Simulation summary

According to r²SCAN+U, at the ground state's structure, B1 Gd1 O5 Si1 in P2_1/c, monoclinic has a predicted Ce³⁺ 5d level position below the host CBM of 0.82 eV.
At the PBEsol, at the ground state's structure level, strontium orthoborate (Sr3(BO3)2) in R-3c, rhombohedral shows a predicted Ce³⁺ 5d level position below the host CBM of 0.91 eV.
At the r²SCAN+U, at the ground state's structure level, Sr3P4O13 in P-1 shows a predicted Ce³⁺ 5d level position below the host CBM of 1.57 eV.